## CsTmSiS4 in P212121, #19
r2SCAN+rVV10 results
average Cs Bader charge: 0.84 e
average Tm Bader charge: 2.01 e
average Si Bader charge: 2.71 e
average S Bader charge: -1.39 e

## Y3Au2Ag3 in P-62m, #189
r2SCAN+SOC results
remark: doubtful: it includes the strain energy of another functional's geometry
enthalpy of formation: -0.61 eV atom⁻¹

## SrTiO3 in P4mm, #99
r2SCAN meta-GGA results
remark: has imaginary modes
electronic dielectric constant: 5.53
refr. index: 2.35
birefringence: 0.038
below-gap reflectance: 0.163
electronic polarisability: 8.58 Å³ per formula unit
maximum polar-mode LO frequency ω_LO: 781 cm⁻¹
experiment: SrTiO3 (cubic, Pm-3m): refractive index = 2.41 (mean index); SrTiO3 (perovskite, Pm-3m): electronic permittivity = 5.2; SrTiO3 (phase not stated): size of the birefringence = 0.0024 (single crystal, fully 18O-substituted, approximate low-temperature maximum, under 1.40 kV/cm along [110], rotating analyzer)

## liberite (Li2BeSiO4)
r2SCAN meta-GGA results
3p-projected electron count per Si site in the occupied bands: 0.9
barycentre of the filled part of the Si 3p band referenced to the valence band edge E_v: -3.80 eV
2p-projected electron count per O site in the occupied bands: 5.2
barycentre of the filled part of the O 2p band referenced to the valence band edge E_v: -2.14 eV